Computed values

tetragonal Zn2Ir4FeTi in P4/mmm, No. 123; r2SCAN meta-GGA; DOS(EF): 0.18 per eV per atom
Cu6CoSnS8 in F-43m; r2SCAN meta-GGA; DOS(EF): 0.70 per eV per atom